Formula & Symmetry & Case & Theory & Remark & Result \\
\hline
Zr6IrPd & I4/mmm & - & HSE & - & volume 20.4 Å³/atom \\
Sr₂CuGaO₃S & P4/nmm, no. 129 & N(S), in the growth that favours it most & r2SCAN with HSE06 band edges & - & formation energy with Fermi level at valence band top (charge -1) 4.30 eV \\
CdSiP₂ chalcopyrite & - & diffusion of interstitial cadmium, ion charge: 2, path: the easiest & HSE06 on a learned potential's paths & - & migration barrier 0.19 eV \\
MgRh₆Ge₃P & P-6m2, no. 187 & - & r²SCAN & - & mean interband ε2 from 800 to 2500 nm 31 \\
ReB₂ & R-3m, no. 166 & (11-20) surface plane & r²SCAN & - & work function 4.97 eV \\
Lu₂AgHg & Fm-3m, no. 225 & - & GGA-PBEsol & - & shear modulus 30 GPa; Young's modulus 80 GPa \\
SmFe₃(BO₃)₄ & R32, no. 155 & - & r2SCAN+U and HSE06 & - & strongest infrared line 1211 cm-1; strongest infrared line's intensity 7806 km/mol; total infrared intensity 22334 km/mol; highest polar longitudinal frequency 1427 cm-1 \\
KNb5O13 & Pbcm & - & HSE & - & calculated least direct gap 4.03 eV; calculated band gap with spin-orbit coupling 3.98 eV \\
HgGaSbTe & R3m, no. 160 & (11-20) surface plane, 4.4 Å film & MS0 & doubtful: it includes the strain energy of another functional's geometry & surface energy 0.26 J/m2 \\
cubic BaF₂ & - & Mn(Ba) & r2SCAN with HSE06 band edges & - & zero phonon line (electron capture at charge +1) 5.09 eV; relaxation energy (electron capture at charge +1) 2.60 eV; mean phonon energy (electron capture at charge +1) 52 meV; lower bound on the Huang Rhys factor (electron capture at charge +1) 49.8; emission peak if radiative (electron capture at charge +1) 2.49 eV \\
Cu₂SO₄ & Fddd, no. 70 & temperature: 300 & Boltzmann equation in the hybrid HSE06 & relaxed again to an a axis 10% longer than its try's & mean width of the phonons, as a share of their frequency, at 300 K by the Boltzmann equation in HSE06 21.80 % \\
Ca₂RhGa & R3m, no. 160 & - & r2SCAN+rVV10 & metallic, and in good metals electrons carry most of the heat & bulk over shear modulus 3.31; longitudinal sound speed 3.56 km/s; transverse sound speed 1.65 km/s; mean sound speed 1.86 km/s; Debye temperature 182 K; minimum lattice thermal conductivity 0.41 W/(m K) \\
Cs₂CdGeTe₄ & Fddd, no. 70 & (001) surface plane & r2SCAN+rVV10 & - & surface ionization energy 4.42 eV \\
BaSnS₃ & Pnma, no. 62 & F(S), site 4c at 0.21 0.25 0.79 & HSE & further charges may be stable & transition level above valence band (+1/-1) 1.56 eV; transition level below conduction band (+1/-1) 0.13 eV \\
Fe₅Co₂Al₇ & C2/m, no. 12 & double counting: fixed, bands: r2scan, kelvin: 600 & r2SCAN+DMFT at 600 K with a fixed double counting & - & magnetic ions' share of the states at the poorer edge of the gap by DMFT, taken as 0 if there is no gap or a wide band sets it 0.00 % \\
Nb₄MoRu & P4/mmm, no. 123 & - & r²SCAN & - & formation energy -0.20 eV/atom \\